Calculated properties

KCdAs3O6 in P3c1, No. 158
functional: DFT (r2SCAN)
cell volume: 381.7 Å³
number of atoms in the cell: 22

Ta2CN in R3m, No. 160
functional: DFT (r2SCAN)
cell volume (hexagonal axes): 132.1 Å³
number of formula units Z: 3